Formula	Symmetry	Functional	Result
SrIr<sub>2</sub>As<sub>2</sub>	I4/mmm	AM05	conventional cell volume 196.6 Å³; number of formula units Z 2; volume per atom 19.66 Å³
Mn<sub>3</sub>CoSi<sub>4</sub>	R3	r2SCAN meta-GGA	conventional cell volume (hexagonal axes, Z = 3) 275.8 Å³; volume per atom 11.49 Å³
cubic perovskite BaNbO3	Pm-3m	r2SCAN meta-GGA	unit-cell volume (Z = 1) 68.88 Å³
Y3LuAs2SbBi	Pm	r2SCAN meta-GGA	conventional cell volume (8 atoms) 217.0 Å³; volume per atom 27.13 Å³